Simulation summary

At the r2SCAN level, PrMnSi [P4/nmm] (remark: 4f moments left out) shows a d(log moment)/d(log volume) of 0.55 and a hydrostatic bulk modulus of 72.2 GPa.
According to optPBE-vdW, a (001)-oriented surface of YAgSSe [P21] (slab thickness = 13.0 Å) has a calculated bandgap energy of 1.64 eV.
At the r2SCAN level, the In2AsP(001)–Cu interface shows an interfacial energy γ of 0.95 J m⁻².
At the r2SCAN level, MnGe2Te2F2 [P-4m2] shows a magnitude of the Mn spin magnetic moment with spin-orbit coupling of 4.25 μB.
According to r²SCAN+U, Cs2NiF6 (cesium hexafluoronickelate(IV)) [Fm-3m] has a ΔHf of -2.42 eV per atom.
According to r2SCAN, CaY2Au3In3 [Amm2] has a small-sphere absorption in water over the 400–700 nm range of 17 μm²/μm³ and a small-sphere absorption in water over the 700–1350 nm range of 4.0 μm²/μm³.
According to BEEF-vdW, a (100)-oriented surface of W2RuPt [I4/mmm] (slab thickness = 5.8 Å) has a D(E) averaged from about 0.2 eV below to about 0.2 eV above EF of 1.089 states/eV per atom.
According to r²SCAN+rVV10, sphalerite zinc telluride has an averaged Zn self-IFC of 88 N/m and an averaged Te self-IFC of 127 N/m.
According to r2SCAN, SrMoN3 [P1] has a shortest N–N bond length of 1.41 angstrom, a NN Mo–N separation of 1.76 angstrom and a NN Sr–N separation of 2.58 angstrom.
According to r2SCAN, Sr3CaIrO6 [R-3c] has a net spin moment of 0.09 Bohr magnetons per atom.
According to r2SCAN, CsIrTaO6 [Imma] has a m*_DOS (electrons) of 2.3 m_e, an effective conduction band density of states (300 K) of 9e+19 per cm³, an energy difference from the first conduction band to the next with the same spin of 0.21 eV, an effective mass of a hole (m*h) of 6.6 m_e, a DOS effective mass m*_DOS (holes) of 6.7 m_e and an effective density of states at the valence band edge at 300 K of 4.4e+20 per cm³.
At the r2SCAN level, Ag4Zn4Ga [I4/mmm] shows a DOS at the Fermi level of 0.23 per eV per atom.
At the HSE06 level, electrons in TlNdS2 [R-3m] shows a peak τ-scaled power factor σS²/τ at 300 K of 24 ×10¹⁰ W/(m K² s), a peak τ-scaled power factor σS²/τ at 600 K of 55 ×10¹⁰ W/(m K² s) and a peak τ-scaled power factor σS²/τ at 900 K of 86 ×10¹⁰ W/(m K² s).
According to r²SCAN+rVV10, 1T-tantalum diselenide has a Ta phonon band center of 113 1/cm and a Se phonon band center of 176 1/cm.
According to r²SCAN+U, CuNi2(PO4)2 [P21/c] (remark: without LO-TO splitting) has a highest-frequency Γ mode without LO–TO splitting of 1162 1/cm.
At the r2SCAN level, Rb2Cu2Si8O19 [P21/m] shows an elastic constant C44 of 12.9 GPa, an elastic constant C55 of 41.0 GPa, an elastic constant C66 of 36.8 GPa, an elastic constant C15 of -18.1 GPa, an elastic constant C25 of 2.8 GPa and an elastic constant C35 of -15.3 GPa.
According to r2SCAN, Ba3ScIr2O9 [P-3m1] has an atomic volume of 13.3 A^3/atom.
At the r2SCAN level, RaO (radium oxide) [P63/mmc] shows an a of 3.921 angstrom, a c-axis lattice parameter of 6.810 angstrom, a crystal density of 8.865 g/cc, a mean nearest-neighbour distance of 2.833 angstrom and an avg. distance from O to its 6 NNs of 2.833 angstrom.
At the RPBE level, L12 yttrium trialuminide (remark: −1.78 eV on another face) shows a RPBE adsorption energy of O of -1.57 eV.
At the r²SCAN+rVV10 level, NaOsCl6 [P42/m] shows a spacing between the uppermost valence band and the next one of like spin of 0.00 eV.
At the r2SCAN level, Ni3Bi2S2 [R-3m] shows a width of the hyperbolic region of 0.00 eV and a mean ε2 over 800–2500 nm (interband only, no Drude term) of 25.
According to r2SCAN, a (110)-oriented surface of YReN3 [Pnma] has a WF of 4.93 eV.
According to r²SCAN+rVV10 with HSE06 band edges, the cubic GeTe(110)/Mg3P2(110) heterojunction has a VBO (GeTe − Mg3P2) of 1.71 eV and a CBO (GeTe − Mg3P2) of -0.24 eV.
At the HSE06 level, La2SnSe [I41/amd] shows a calculated bandgap energy of 0.00 eV.
According to r²SCAN + SOC, electrons in SrGa2S4 (strontium thiogallate) [Cccm] has a peak τ-scaled power factor σS²/τ at 300 K of 5.7 ×10¹⁰ W/(m K² s), a peak τ-scaled power factor σS²/τ at 600 K of 16 ×10¹⁰ W/(m K² s) and a peak τ-scaled power factor σS²/τ at 900 K of 26 ×10¹⁰ W/(m K² s).
According to r²SCAN + SOC, electrons in Ag3PSe4 [I-42m] (remark: The undoped crystal's own electrons and holes change the coefficient by 10 μV/K or more up to 10¹⁸ per cm³ at 900 K, and the second set's often at heavier doping and lower temperature too. Those values hang on the gap, and on giving electrons and holes the same relaxation time. r2SCAN usually makes a gap too narrow. HSE06 gives these bands a gap of 1.29 eV) has a Seebeck coefficient at 600 K and a carrier concentration of 1e+18 cm⁻³ of -319 uV/K, a Seebeck coefficient at 600 K and a carrier concentration of 1e+19 cm⁻³ of -147 uV/K and a Seebeck coefficient at 600 K and a carrier concentration of 1e+20 cm⁻³ of -63 uV/K.
According to r²SCAN + SOC, Tl2PbZrSe4 [C2/c] (remark: The undoped crystal's own electrons and holes change the coefficient by 10 μV/K or more up to 10¹⁸ per cm³ at 900 K, and the second set's often at heavier doping and lower temperature too. Those values hang on the gap, and on giving electrons and holes the same relaxation time. r2SCAN usually makes a gap too narrow. HSE06 gives these bands a gap of 0.82 eV) has a carrier concentration n = p in the undoped material at 300 K of 2.4e+13 per cm³, a carrier concentration n = p in the undoped material at 600 K of 3.5e+16 per cm³ and a carrier concentration n = p in the undoped material at 900 K of 6.2e+17 per cm³.
At the r²SCAN+U level, SrVO3 [P21/m] shows a Sr phonon band center of 134 1/cm, a V phonon band center of 339 1/cm and an O phonon band center of 417 1/cm.
According to r²SCAN+rVV10, Ca2La4Sb3N2 [I4/mmm] has a width of the hyperbolic region of 0.37 eV and a mean ε2 over 800–2500 nm (interband only, no Drude term) of 2.8.
At the r2SCAN level, Ba2Cu6P5 [I4/mmm] shows a ρ(300 K) for 8 nm × 8 nm wire (r2SCAN, SOC-corrected where applicable) of 32.2 μΩ-cm, an electron transport relaxation time τtr at 300 K (Drude model, r2SCAN, incl. any SOC correction) of 10.5 fs, a r2SCAN Ziman electron-phonon resistivity at 77 K, SOC-corrected where applicable of 4.27 μΩ-cm, a r2SCAN plasma energy including any spin-orbit correction of 4.13 eV, a phonon-limited TCR at 300 K (r2SCAN, including any SOC correction) of 0.369 % per K and a r2SCAN electrical resistivity anisotropy ratio (max/min, including any SOC correction) of 4.70.
At the r2SCAN level, Li3Ir [Fm-3m] (remark: with most of the surface rearranged) shows an elongation of the Wulff shape of 1, a flatness of the minimum-surface-energy crystal shape of 1, a percentage of total facet area from the dominant form in the equilibrium morphology of 100 % and a Wadell sphericity of the Wulff polyhedron of 0.95.
According to r2SCAN, a (10-13)-oriented surface of MgNi3O7 [P63] (treated as non-magnetic) (remark: may be polar) has a specific surface energy of 1.37 J m⁻².